tetragonal NiOsAl$_{2}$ intermetallic in P4/mmm, tetragonal by DFT (PBEsol) → cell volume V (Z = 1) 50.68 Å³
tetragonal Br$_{4}$Cs$_{5}$H in I4/m, tetragonal by DFT (r2SCAN) → unit cell volume 926.4 Å³, number of formula units Z 2
tetragonal TiMnGa$_{2}$ intermetallic in P4/mmm, tetragonal by DFT (r2SCAN) → volume of the unit cell (4 atoms) 59.24 Å³
hexagonal STeW in P$\bar{6}$m2, hexagonal by PBE+D3(BJ) → conventional cell volume (Z = 2) 122.6 Å³, volume per atom 20.44 Å³
monoclinic AcGeS$_{4}$Tl in P2$_{1}$/m, monoclinic by r2SCAN+rVV10 → conventional cell volume 374.5 Å³, number of formula units Z 2
Al5P2As2Sb in R3m by PBE+D3(BJ) → unit-cell volume (hexagonal axes) 688.6 Å³, number of atoms in the cell 30
orthorhombic thallium silver indium telluride Tl$_{2}$Ag$_{3}$InTe$_{4}$ in Pmn2$_{1}$, orthorhombic by DFT (PBEsol) → unit-cell volume 574.0 Å³, number of atoms in the cell 20, volume per atom 28.70 Å³
monoclinic copper mercury fluoride CuHgF$_{5}$ in C2/m, monoclinic by DFT (PBEsol) → unit cell volume (14 atoms) 191.4 Å³
trigonal C$_{2}$Cu$_{2}$N$_{2}$SeTe in P3m1, trigonal by vdW-DF3-opt1 → cell volume (16 atoms) 339.4 Å³, volume per atom 21.21 Å³
Cu4Mn4PAs3 in Amm2 by MACE-MPA-0 (machine-learned potential) (remark: not the ground state) → cell volume V 336.2 Å³, number of formula units Z 2
tetragonal Ni$_{3}$Ga intermetallic in I4/mmm, tetragonal by PET-OMat-S (machine-learned potential) → unit cell volume 91.29 Å³, number of formula units Z 2, volume per atom 11.41 Å³
AgTe2S in Cm by PET-MAD-S 1.6 (machine-learned potential) → cell volume V (8 atoms) 214.2 Å³
CdMg3S3Se in Amm2 by PET-OMat-S+D3(BJ) (machine-learned potential) → volume of the conventional unit cell 380.5 Å³, number of formula units Z 2
rhombohedral As$_{3}$PdTe$_{9}$Zr$_{8}$ in R$\bar{3}$m, rhombohedral by DFT (r2SCAN) → unit-cell volume (hexagonal axes) 1620 Å³, number of formula units Z 3
monoclinic beryllium manganese telluride BeMn$_{3}$Te$_{4}$ in Cm, monoclinic by DFT (r2SCAN) → unit cell volume 466.0 Å³, number of formula units Z 2
orthorhombic ordered Hg$_{0.75}$Mg$_{0.25}$S in Amm2, orthorhombic by PET-OMAD-S (machine-learned potential) → unit cell volume 393.2 Å³, number of atoms in the cell 16
rhombohedral AlHfInMgO$_{6}$ in R3, rhombohedral by DFT (r2SCAN) → cell volume V (hexagonal axes, 30 atoms) 329.0 Å³, volume per atom 10.97 Å³
SrTa2S6 in P-31m by optB86b-vdW → unit cell volume 219.5 Å³, number of atoms in the cell 9
rhombohedral calcium aluminum bismuth oxide Ca$_{2}$AlBiO$_{6}$ in R3, rhombohedral by MS-PBEl → unit cell volume (hexagonal axes) 397.4 Å³, number of atoms in the cell 30, volume per atom 13.25 Å³
monoclinic As$_{4}$Ga$_{8}$P$_{3}$Sb in Pm, monoclinic by DFT (PBEsol) → volume of the conventional unit cell (16 atoms) 357.4 Å³
monoclinic strontium molybdenum oxide SrMo$_{5}$O$_{8}$ in P2$_{1}$/c, monoclinic by DFT (r2SCAN) → conventional cell volume 653.0 Å³, number of formula units Z 4
tetragonal ordered InP$_{0.5}$As$_{0.5}$ in P$\bar{4}$m2, tetragonal by SevenNet-l3i5+D3(BJ) (machine-learned potential) → conventional cell volume (4 atoms) 108.2 Å³, volume per atom 27.05 Å³
rhombohedral gallium fluoride (GaF$_{3}$) in R$\bar{3}$c, rhombohedral by AM05 → cell volume (hexagonal axes) 295.0 Å³, number of atoms in the cell 24, volume per atom 12.29 Å³
monoclinic lithium magnesium zirconium telluride Li$_{2}$MgZrTe$_{4}$ in P2/m, monoclinic by r2SCAN+rVV10 → unit-cell volume (8 atoms) 206.5 Å³
galena (PbS) in Fm-3m by DFT (PBEsol) → volume of the unit cell 205.7 Å³, number of formula units Z 4
monoclinic iron cobalt nickel silicide FeCoNi$_{2}$Si$_{8}$ in Cm, monoclinic by SevenNet-0 (machine-learned potential) → cell volume V 315.5 Å³, number of atoms in the cell 24
Sr2MnFeO6 in P4/mmm by SevenNet-l3i5 (machine-learned potential) → unit-cell volume 119.1 Å³, number of atoms in the cell 10, volume per atom 11.91 Å³
orthorhombic molybdenum tantalum vanadium selenide Mo$_{2}$TaVSe$_{8}$ in Pmm2, orthorhombic by rVV10 → unit cell volume (12 atoms) 259.0 Å³
orthorhombic La$_{3}$Fe intermetallic in Cmcm, orthorhombic by DFT (r2SCAN) → unit-cell volume (Z = 4) 502.6 Å³
W2CoB2 in Immm by DFT (r2SCAN) → cell volume V 101.6 Å³, number of atoms in the cell 10, volume per atom 10.16 Å³
monoclinic rubidium gallium chloride RbGaCl$_{3}$ in C2/m, monoclinic by PET-OMat-S (machine-learned potential) → unit cell volume (Z = 4) 707.0 Å³
cubic SrLuPd$_{2}$ intermetallic in Fm$\bar{3}$m, cubic by DFT (r2SCAN) → volume of the conventional unit cell 354.9 Å³, number of atoms in the cell 16